Computed values

* thallium aluminum sulfide TlAlS$_{2}$ [I4/mcm, no. 140]: r2SCAN+rVV10 (remark: the crystal is unstable) energy to give off solid S 1.60 eV per atom